| Compound | Symmetry | Theory | Result |
|---|---|---|---|
| Ni3IrGa2 | P2/m | r²SCAN | field gradient Vzz (Ga) -4.91 ×10²¹ V/m²; field gradient's asymmetry (Ga) 0.12; quadrupole coupling size (Ga) 20.3 MHz; highest NQR line (Ga) 10.2 MHz |
| C11H12Cl3N2O2PS | P-1 | r²SCAN+rVV10 | field gradient Vzz (P) -2.38 ×10²¹ V/m²; field gradient's asymmetry (P) 0.63; field gradient Vzz (S) 18.7 ×10²¹ V/m²; field gradient's asymmetry (S) 0.80; quadrupole coupling size (S) 31.4 MHz; highest NQR line (S) 17.3 MHz |
| Sc4CuAuC2 | P-6m2 | r²SCAN | field gradient Vzz (Cu) 2.87 ×10²¹ V/m²; field gradient's asymmetry (Cu) 0.00; quadrupole coupling size (Cu) 15.3 MHz; highest NQR line (Cu) 7.63 MHz; field gradient Vzz (C) 0.69 ×10²¹ V/m²; field gradient's asymmetry (C) 0.00 |
| K2NaCrO4 | I-4 | r²SCAN+U | field gradient Vzz (Na) 2.08 ×10²¹ V/m²; field gradient's asymmetry (Na) 0.00; quadrupole coupling size (Na) 5.23 MHz; highest NQR line (Na) 2.61 MHz; field gradient Vzz (Cr) -7.70 ×10²¹ V/m²; field gradient's asymmetry (Cr) 0.00 |
| Nb2GaSb3 | P-4m2 | r²SCAN | field gradient Vzz (Nb) -7.59 ×10²¹ V/m²; field gradient's asymmetry (Nb) 0.59; quadrupole coupling size (Nb) 58.7 MHz; highest NQR line (Nb) 9.50 MHz; field gradient Vzz (Ga) -9.60 ×10²¹ V/m²; field gradient's asymmetry (Ga) 0.00 |
| MgPd12Ga3 | P4/mmm | r²SCAN | field gradient Vzz (Mg) 0.13 ×10²¹ V/m²; field gradient's asymmetry (Mg) 0.00; quadrupole coupling size (Mg) 0.628 MHz; highest NQR line (Mg) 0.188 MHz |
| MnCoAlB2 | Amm2 | r²SCAN | field gradient Vzz (Mn) 1.95 ×10²¹ V/m²; field gradient's asymmetry (Mn) 0.66; quadrupole coupling size (Mn) 15.6 MHz; highest NQR line (Mn) 4.36 MHz; field gradient Vzz (Co) -2.06 ×10²¹ V/m²; field gradient's asymmetry (Co) 0.38 |
| ZnMn2Cl6 | C2/c | r²SCAN+U+rVV10 | field gradient Vzz (Zn) -0.28 ×10²¹ V/m²; field gradient's asymmetry (Zn) 0.14; quadrupole coupling size (Zn) 0.838 MHz; highest NQR line (Zn) 0.250 MHz; field gradient Vzz (Mn) 4.22 ×10²¹ V/m²; field gradient's asymmetry (Mn) 0.58 |
| SrFeTeO6 | P-31c | r²SCAN+U | field gradient Vzz (Te) 6.60 ×10²¹ V/m²; field gradient's asymmetry (Te) 0.62; field gradient Vzz (O) 10.1 ×10²¹ V/m²; field gradient's asymmetry (O) 0.37; quadrupole coupling size (O) 6.28 MHz; highest NQR line (O) 1.83 MHz |
| Ba3AgFe2O9 | P-3m1 | r²SCAN+U | field gradient Vzz (Ag) -0.77 ×10²¹ V/m²; field gradient's asymmetry (Ag) 0.00; field gradient Vzz (Fe) 0.51 ×10²¹ V/m²; field gradient's asymmetry (Fe) 0.00 |
| Li4SnIrO6 | C2 | r²SCAN | field gradient Vzz (Sn) 4.15 ×10²¹ V/m²; field gradient's asymmetry (Sn) 0.12 |
| Ta3SeBr4Cl3 | P3m1 | r²SCAN+rVV10 | field gradient Vzz (Ta) -17.8 ×10²¹ V/m²; field gradient's asymmetry (Ta) 0.15; quadrupole coupling size (Ta) 1363 MHz; highest NQR line (Ta) 291 MHz; field gradient Vzz (Se) 0.62 ×10²¹ V/m²; field gradient's asymmetry (Se) 0.00 |